First-principles data

With r2SCAN, we obtain for Pt8B2P [C2/m, monoclinic] a closest Pt–B contact distance of 2.06 Å and a closest Pt–P contact distance of 2.33 Å.
With HSE06, we obtain for MoSnPb [Ima2, orthorhombic] a ΔHf of 0.21 eV/atom.